Computed values

compound, space group, functional, result
Y2Hf2N3, C2/m, r²SCAN, states at the Fermi level per eV per atom of its element (Y 4d) 0.38; states at the Fermi level per eV per atom of its element (Hf 5d) 0.51; states at the Fermi level per eV per atom of its element (N 2p) 0.050
SrAu2Ge2, P4/nmm, r²SCAN, states at the Fermi level per eV per atom of its element (Sr 4d) 0.31; states at the Fermi level per eV per atom of its element (Au 5d) 0.12; states at the Fermi level per eV per atom of its element (Ge 4s) 0.061; states at the Fermi level per eV per atom of its element (Ge 4p) 0.46
Mg2Zr2Pt3, R3m, r²SCAN, states at the Fermi level per eV per atom of its element (Zr 4d) 0.18; states at the Fermi level per eV per atom of its element (Pt 5d) 0.056
SrMnGe3, P63/mmc, r²SCAN, states at the Fermi level per eV per atom of its element (Sr 4d) 0.12; states at the Fermi level per eV per atom of its element (Mn 3d) 0.53; states at the Fermi level per eV per atom of its element (Ge 4s) 0.044; states at the Fermi level per eV per atom of its element (Ge 4p) 0.19
Ca3LaPt8, R3m, r²SCAN, states at the Fermi level per eV per atom of its element (Ca 3d) 0.36; states at the Fermi level per eV per atom of its element (La 5d) 0.95; states at the Fermi level per eV per atom of its element (La 4f) 0.098; states at the Fermi level per eV per atom of its element (Pt 5d) 0.62
Ba3Mg3Ag2, Pnma, r²SCAN, states at the Fermi level per eV per atom of its element (Ba 5d) 0.96; states at the Fermi level per eV per atom of its element (Ag 4d) 0.024
MgAl8, I4/mmm, r²SCAN, states at the Fermi level per eV per atom of its element (Al 3p) 0.24
Nb2WMn, P4/mmm, r²SCAN, states at the Fermi level per eV per atom of its element (Nb 4d) 0.42; states at the Fermi level per eV per atom of its element (W 5d) 0.34; states at the Fermi level per eV per atom of its element (Mn 3d) 0.50
Au14InSb, Amm2, r²SCAN, states at the Fermi level per eV per atom of its element (Au 5d) 0.084; states at the Fermi level per eV per atom of its element (In 5s) 0.14; states at the Fermi level per eV per atom of its element (In 5p) 0.35; states at the Fermi level per eV per atom of its element (Sb 5s) 0.077; states at the Fermi level per eV per atom of its element (Sb 5p) 0.52
MgTiRhPt, F-43m, r²SCAN, states at the Fermi level per eV per atom of its element (Ti 3d) 0.95; states at the Fermi level per eV per atom of its element (Rh 4d) 0.98; states at the Fermi level per eV per atom of its element (Pt 5d) 0.43
CaCu4Al6, P-6m2, r²SCAN, states at the Fermi level per eV per atom of its element (Ca 3d) 0.29; states at the Fermi level per eV per atom of its element (Cu 3d) 0.059; states at the Fermi level per eV per atom of its element (Al 3p) 0.26
ZrCo2B2, P21/m, r²SCAN, states at the Fermi level per eV per atom of its element (Zr 4d) 0.65; states at the Fermi level per eV per atom of its element (Co 3d) 0.62; states at the Fermi level per eV per atom of its element (B 2p) 0.17